* RuPd3Si3Ge (space group Pm): DFT-PBEsol volume of the unit cell (Z = 1) 115.6 Å³